Crystal, Method, Remark, Unrelaxed interfacial cleavage energy [J/m^2], Equilibrium interlayer distance d_eq [Å], Contact work function [eV], Vacuum level shift on adding the 2D layer [eV]
RuAl(110)/monolayer PtSe2, r2SCAN+rVV10, the sheet didn't stay whole, 1.813, 2.302, 4.837, 0.195